triclinic Hf1 Na2 O7 Si2 (P-1, #2), Si on the Hf site
functional: r2SCAN with HSE06 band edges
remark: further charges may be stable
zero-phonon transition energy for electron capture by the q = +1 defect: 5.06 eV
dFC (electron capture, initial charge state +1): 2.01 eV
mean phonon energy Eph for capture of an electron by the +1 charge state: 66 meV
Huang–Rhys factor (lower bound) for electron capture in the +1 charge state: 30.6
classical nonradiative multiphonon (NMP) barrier for electron capture in charge state +1: 1.15 eV
PL peak position for radiative electron capture by the +1 charge state: 3.04 eV

monoclinic As2 Ba1 O6 (C2/c, #15), Cr substitutional on As, on the 4e position, fractional coordinates 0, 0.69, 0.25
functional: r2SCAN with HSE06 band edges
0–0 transition energy for hole capture starting from charge state -1: 3.24 eV
reorganization energy for hole capture by the q = -1 defect: 1.84 eV
average phonon energy ⟨ħω⟩ for hole trapping at a defect of charge -1: 45 meV
classical nonradiative hole-trapping barrier (defect charge -1 before capture): 0.26 eV
PL band maximum ħω_max for radiative capture of a VBM hole in charge state -1: 1.40 eV
full width at half maximum of the emission band at 300 K for hole capture at charge -1: 0.81 eV

beta-Zn2P2O7 (C2/m, #12), Li substitutional on Zn
functional: r2SCAN with HSE06 band edges
remark: further charges may be stable
zero-phonon transition energy for electron capture by the q = 0 defect: 4.69 eV
dFC (electron capture, initial charge state 0): 1.68 eV
mean phonon energy Eph for capture of an electron by the 0 charge state: 81 meV
classical nonradiative multiphonon (NMP) barrier for electron capture in charge state 0: 1.35 eV
PL peak position for radiative electron capture by the 0 charge state: 3.01 eV
free-to-bound emission linewidth at 300 K (electron capture in charge state 0): 0.91 eV

cubic As4 Se8 Si1 (F-43m, #216), Se on the Si site
functional: r2SCAN+rVV10 with HSE06 band edges
0–0 transition energy for hole capture starting from charge state -2: 0.52 eV
reorganization energy for hole capture by the q = -2 defect: 0.36 eV
average phonon energy ⟨ħω⟩ for hole trapping at a defect of charge -2: 9 meV
lower bound on the HR factor for hole capture at charge -2: 42.0
classical nonradiative hole-trapping barrier (defect charge -2 before capture): 0.02 eV

SrLaAuSe2S (Cmcm), Se vacancy
functional: r2SCAN+rVV10 with HSE06 band edges
remark: further charges may be stable
zero-phonon transition energy for electron capture by the q = +2 defect: 1.46 eV
dFC (electron capture, initial charge state +2): 0.84 eV
mean phonon energy Eph for capture of an electron by the +2 charge state: 10 meV
Huang–Rhys factor (lower bound) for electron capture in the +2 charge state: 83.0
classical nonradiative multiphonon (NMP) barrier for electron capture in charge state +2: 0.11 eV
PL peak position for radiative electron capture by the +2 charge state: 0.62 eV

tetragonal BiOCl (P4/nmm), Sn on Bi's site
functional: r2SCAN+rVV10 with HSE06 band edges
remark: further charges may be stable
0–0 transition energy for hole capture starting from charge state -1: 2.02 eV
reorganization energy for hole capture by the q = -1 defect: 0.91 eV
average phonon energy ⟨ħω⟩ for hole trapping at a defect of charge -1: 37 meV
lower bound on the HR factor for hole capture at charge -1: 24.3
classical nonradiative hole-trapping barrier (defect charge -1 before capture): 0.34 eV
PL band maximum ħω_max for radiative capture of a VBM hole in charge state -1: 1.11 eV

orthorhombic Ag3 As1 S4 (Pmn21, #31), Er substitutional on Ag, position 2a, x/a = 0, y/b = 0.15, z/c = 0
functional: r2SCAN with HSE06 band edges
remark: further charges may be stable
0–0 transition energy for hole capture starting from charge state 0: 0.83 eV
reorganization energy for hole capture by the q = 0 defect: 0.33 eV
average phonon energy ⟨ħω⟩ for hole trapping at a defect of charge 0: 19 meV
classical nonradiative hole-trapping barrier (defect charge 0 before capture): 0.18 eV
PL band maximum ħω_max for radiative capture of a VBM hole in charge state 0: 0.49 eV
full width at half maximum of the emission band at 300 K for hole capture at charge 0: 0.32 eV

monoclinic K3 O3 S1 V1 (P21/m, #11), F substitutional on O, on the 2e position, fractional coordinates 0.69, 0.25, 0.52
functional: r2SCAN with HSE06 band edges
0–0 transition energy for hole capture starting from charge state 0: 2.24 eV
reorganization energy for hole capture by the q = 0 defect: 0.96 eV
average phonon energy ⟨ħω⟩ for hole trapping at a defect of charge 0: 56 meV
lower bound on the HR factor for hole capture at charge 0: 17.3
PL band maximum ħω_max for radiative capture of a VBM hole in charge state 0: 1.27 eV

monoclinic Al1 Cl6 I1 (P21, #4), Ti substitutional on Al
functional: r2SCAN+rVV10 with HSE06 band edges
0–0 transition energy for hole capture starting from charge state 0: 1.75 eV
reorganization energy for hole capture by the q = 0 defect: 1.71 eV

orthorhombic Na2 Se3 (Pnma, #62), I substitutional on Se, Wyck. 4c, x/a = 0.02, y/b = 0.25, z/c = 0.65
functional: r2SCAN with HSE06 band edges
remark: further charges may be stable
zero-phonon transition energy for electron capture by the q = +1 defect: 0.84 eV
classical nonradiative multiphonon (NMP) barrier for electron capture in charge state +1: 0.02 eV

orthorhombic Cd1 Cs1 Er1 Te3 (Cmcm, #63), Zr substitutional on Er
functional: r2SCAN+rVV10 with HSE06 band edges
0–0 transition energy for hole capture starting from charge state 0: 1.13 eV
reorganization energy for hole capture by the q = 0 defect: 0.26 eV
average phonon energy ⟨ħω⟩ for hole trapping at a defect of charge 0: 15 meV
lower bound on the HR factor for hole capture at charge 0: 17.8
classical nonradiative hole-trapping barrier (defect charge 0 before capture): 0.70 eV
PL band maximum ħω_max for radiative capture of a VBM hole in charge state 0: 0.86 eV

monoclinic C2H9BKN (P21/c, #14), O substitutional on N
functional: r2SCAN+rVV10 with HSE06 band edges
zero-phonon transition energy for electron capture by the q = +1 defect: 3.13 eV
dFC (electron capture, initial charge state +1): 0.91 eV
mean phonon energy Eph for capture of an electron by the +1 charge state: 131 meV
classical nonradiative multiphonon (NMP) barrier for electron capture in charge state +1: 1.35 eV
PL peak position for radiative electron capture by the +1 charge state: 2.22 eV
free-to-bound emission linewidth at 300 K (electron capture in charge state +1): 0.82 eV

monoclinic As3 Mg2 P1 Sn2 (C2, #5), P monovacancy
functional: r2SCAN+rVV10 with HSE06 band edges
0–0 transition energy for hole capture starting from charge state -1: 0.85 eV
reorganization energy for hole capture by the q = -1 defect: 0.19 eV
average phonon energy ⟨ħω⟩ for hole trapping at a defect of charge -1: 15 meV
lower bound on the HR factor for hole capture at charge -1: 12.9
classical nonradiative hole-trapping barrier (defect charge -1 before capture): 0.58 eV
PL band maximum ħω_max for radiative capture of a VBM hole in charge state -1: 0.66 eV

olivine-type Mg2GeS4, Mg monovacancy, Wyck. 4c, x/a = 0.23, y/b = 0.25, z/c = 0.5
functional: r2SCAN with HSE06 band edges
remark: further charges may be stable
zero-phonon transition energy for electron capture by the q = -1 defect: 2.15 eV
dFC (electron capture, initial charge state -1): 0.50 eV
mean phonon energy Eph for capture of an electron by the -1 charge state: 34 meV
Huang–Rhys factor (lower bound) for electron capture in the -1 charge state: 14.5
classical nonradiative multiphonon (NMP) barrier for electron capture in charge state -1: 1.38 eV
PL peak position for radiative electron capture by the -1 charge state: 1.65 eV

orthorhombic SiP (Cmc21, #36), Se substitutional on P, position 4a, x/a = 0, y/b = 0.0, z/c = 0.64
functional: r2SCAN+rVV10 with HSE06 band edges
remark: further charges may be stable
0–0 transition energy for hole capture starting from charge state -1: 1.50 eV
reorganization energy for hole capture by the q = -1 defect: 0.85 eV
average phonon energy ⟨ħω⟩ for hole trapping at a defect of charge -1: 17 meV
lower bound on the HR factor for hole capture at charge -1: 49.7
classical nonradiative hole-trapping barrier (defect charge -1 before capture): 0.13 eV
PL band maximum ħω_max for radiative capture of a VBM hole in charge state -1: 0.65 eV

tetragonal O6 Pb2 Ti1 Zr1 (P4mm, #99), Al substitutional on Zr
functional: r2SCAN with HSE06 band edges
zero-phonon transition energy for electron capture by the q = 0 defect: 3.16 eV
dFC (electron capture, initial charge state 0): 0.98 eV
mean phonon energy Eph for capture of an electron by the 0 charge state: 41 meV
Huang–Rhys factor (lower bound) for electron capture in the 0 charge state: 23.8
classical nonradiative multiphonon (NMP) barrier for electron capture in charge state 0: 1.21 eV
PL peak position for radiative electron capture by the 0 charge state: 2.18 eV

La3BeAlS7 (P63), Zr on La's site
functional: r2SCAN with HSE06 band edges
0–0 transition energy for hole capture starting from charge state 0: 2.14 eV
reorganization energy for hole capture by the q = 0 defect: 0.42 eV
average phonon energy ⟨ħω⟩ for hole trapping at a defect of charge 0: 35 meV
lower bound on the HR factor for hole capture at charge 0: 11.9
classical nonradiative hole-trapping barrier (defect charge 0 before capture): 1.76 eV
PL band maximum ħω_max for radiative capture of a VBM hole in charge state 0: 1.72 eV

monoclinic Ag1 Al1 Ge2 O6 (C2/c, #15), Ga substitutional on Ge
functional: r2SCAN with HSE06 band edges
remark: further charges may be stable
zero-phonon transition energy for electron capture by the q = 0 defect: 1.82 eV
dFC (electron capture, initial charge state 0): 1.02 eV
mean phonon energy Eph for capture of an electron by the 0 charge state: 62 meV
Huang–Rhys factor (lower bound) for electron capture in the 0 charge state: 16.5
PL peak position for radiative electron capture by the 0 charge state: 0.80 eV

MgZnSe2 (Pmc21), Mg vacancy
functional: r2SCAN+rVV10 with HSE06 band edges
zero-phonon transition energy for electron capture by the q = -1 defect: 1.48 eV
dFC (electron capture, initial charge state -1): 0.42 eV
mean phonon energy Eph for capture of an electron by the -1 charge state: 24 meV
Huang–Rhys factor (lower bound) for electron capture in the -1 charge state: 17.5
classical nonradiative multiphonon (NMP) barrier for electron capture in charge state -1: 0.69 eV
PL peak position for radiative electron capture by the -1 charge state: 1.07 eV

orthorhombic BiSbSe3 (Pnma), Te on Sb's site
functional: r2SCAN+rVV10 with HSE06 band edges
0–0 transition energy for hole capture starting from charge state -1: 0.97 eV
reorganization energy for hole capture by the q = -1 defect: 0.31 eV
average phonon energy ⟨ħω⟩ for hole trapping at a defect of charge -1: 11 meV
lower bound on the HR factor for hole capture at charge -1: 29.2
classical nonradiative hole-trapping barrier (defect charge -1 before capture): 0.35 eV
PL band maximum ħω_max for radiative capture of a VBM hole in charge state -1: 0.66 eV

rhombohedral In1 S6 Sc1 Y2 (R3, #146), Sn substitutional on In
functional: r2SCAN with HSE06 band edges
0–0 transition energy for hole capture starting from charge state 0: 1.72 eV
reorganization energy for hole capture by the q = 0 defect: 0.44 eV
average phonon energy ⟨ħω⟩ for hole trapping at a defect of charge 0: 33 meV
lower bound on the HR factor for hole capture at charge 0: 13.1
classical nonradiative hole-trapping barrier (defect charge 0 before capture): 0.94 eV
PL band maximum ħω_max for radiative capture of a VBM hole in charge state 0: 1.28 eV

PbSb2O6-type CaSb2O6 (P-31m, #162), W substitutional on Sb
functional: r2SCAN with HSE06 band edges
0–0 transition energy for hole capture starting from charge state 0: 3.73 eV
reorganization energy for hole capture by the q = 0 defect: 0.81 eV
average phonon energy ⟨ħω⟩ for hole trapping at a defect of charge 0: 82 meV
lower bound on the HR factor for hole capture at charge 0: 9.9
classical nonradiative hole-trapping barrier (defect charge 0 before capture): 2.64 eV
PL band maximum ħω_max for radiative capture of a VBM hole in charge state 0: 2.92 eV

B-type Y2O3, N substitutional on O, position 2a, x/a = 0, y/b = 0, z/c = 0
functional: r2SCAN with HSE06 band edges
remark: further charges may be stable
zero-phonon transition energy for electron capture by the q = 0 defect: 3.54 eV

monoclinic B1 S2 (P21/c, #14), P substitutional on S, on the 4e position, fractional coordinates 0.39, 0.74, 0.78
functional: r2SCAN+rVV10 with HSE06 band edges
0–0 transition energy for hole capture starting from charge state -1: 2.04 eV
reorganization energy for hole capture by the q = -1 defect: 0.16 eV
average phonon energy ⟨ħω⟩ for hole trapping at a defect of charge -1: 84 meV
lower bound on the HR factor for hole capture at charge -1: 1.9
classical nonradiative hole-trapping barrier (defect charge -1 before capture): 5.61 eV
PL band maximum ħω_max for radiative capture of a VBM hole in charge state -1: 1.88 eV

orthorhombic Cs4 H10 Mg3 (Cmce, #64), interstitial Cu atom
functional: r2SCAN with HSE06 band edges
remark: further charges may be stable
zero-phonon transition energy for electron capture by the q = +2 defect: 3.12 eV
dFC (electron capture, initial charge state +2): 1.36 eV
PL peak position for radiative electron capture by the +2 charge state: 1.75 eV
free-to-bound emission linewidth at 300 K (electron capture in charge state +2): 0.84 eV

orthorhombic K3 Na2 P3 Sn1 (Cmce, #64), K on the Na site, 8d: 0.24, 0, 0
functional: r2SCAN+rVV10 with HSE06 band edges
zero-phonon transition energy for electron capture by the q = +1 defect: 1.63 eV
dFC (electron capture, initial charge state +1): 0.40 eV
mean phonon energy Eph for capture of an electron by the +1 charge state: 22 meV
Huang–Rhys factor (lower bound) for electron capture in the +1 charge state: 18.1
classical nonradiative multiphonon (NMP) barrier for electron capture in charge state +1: 0.94 eV
PL peak position for radiative electron capture by the +1 charge state: 1.23 eV

hexagonal O2 S1 Sc2 (P63/mmc, #194), S monovacancy
functional: r2SCAN with HSE06 band edges
remark: further charges may be stable
0–0 transition energy for hole capture starting from charge state +1: 1.66 eV
reorganization energy for hole capture by the q = +1 defect: 0.68 eV
average phonon energy ⟨ħω⟩ for hole trapping at a defect of charge +1: 53 meV
lower bound on the HR factor for hole capture at charge +1: 12.8
classical nonradiative hole-trapping barrier (defect charge +1 before capture): 0.36 eV
PL band maximum ħω_max for radiative capture of a VBM hole in charge state +1: 0.99 eV

orthorhombic-I HfO2 (Pbca), Nb on Hf's site
functional: r2SCAN with HSE06 band edges
0–0 transition energy for hole capture starting from charge state 0: 3.79 eV
reorganization energy for hole capture by the q = 0 defect: 0.87 eV
average phonon energy ⟨ħω⟩ for hole trapping at a defect of charge 0: 74 meV
lower bound on the HR factor for hole capture at charge 0: 11.7
PL band maximum ħω_max for radiative capture of a VBM hole in charge state 0: 2.92 eV

trigonal Ge1 Mg1 O6 Te1 (P-31c, #163), O monovacancy
functional: r2SCAN with HSE06 band edges
remark: further charges may be stable
zero-phonon transition energy for electron capture by the q = +1 defect: 2.48 eV
dFC (electron capture, initial charge state +1): 1.24 eV
mean phonon energy Eph for capture of an electron by the +1 charge state: 62 meV
Huang–Rhys factor (lower bound) for electron capture in the +1 charge state: 20.0
classical nonradiative multiphonon (NMP) barrier for electron capture in charge state +1: 0.31 eV
PL peak position for radiative electron capture by the +1 charge state: 1.24 eV

CaAlO(BO3) (Ccc2), Si on B's site
functional: r2SCAN with HSE06 band edges
remark: further charges may be stable
0–0 transition energy for hole capture starting from charge state -1: 4.98 eV
reorganization energy for hole capture by the q = -1 defect: 1.35 eV
average phonon energy ⟨ħω⟩ for hole trapping at a defect of charge -1: 76 meV
lower bound on the HR factor for hole capture at charge -1: 17.7
classical nonradiative hole-trapping barrier (defect charge -1 before capture): 2.44 eV
PL band maximum ħω_max for radiative capture of a VBM hole in charge state -1: 3.63 eV

orthorhombic C2 Ca1 O6 Sr1 (Pmc21, #26), La substitutional on Sr
functional: r2SCAN with HSE06 band edges
remark: further charges may be stable
0–0 transition energy for hole capture starting from charge state -1: 5.22 eV
reorganization energy for hole capture by the q = -1 defect: 1.95 eV
average phonon energy ⟨ħω⟩ for hole trapping at a defect of charge -1: 90 meV
classical nonradiative hole-trapping barrier (defect charge -1 before capture): 1.37 eV
PL band maximum ħω_max for radiative capture of a VBM hole in charge state -1: 3.27 eV
full width at half maximum of the emission band at 300 K for hole capture at charge -1: 1.02 eV

orthorhombic Cu2 Mg1 S2 Se2 Si1 (Fmm2, #42), vanadium substitutional on Mg
functional: r2SCAN with HSE06 band edges
remark: further charges may be stable
zero-phonon transition energy for electron capture by the q = +1 defect: 1.77 eV
dFC (electron capture, initial charge state +1): 0.28 eV
mean phonon energy Eph for capture of an electron by the +1 charge state: 33 meV
Huang–Rhys factor (lower bound) for electron capture in the +1 charge state: 8.7
classical nonradiative multiphonon (NMP) barrier for electron capture in charge state +1: 1.94 eV
PL peak position for radiative electron capture by the +1 charge state: 1.49 eV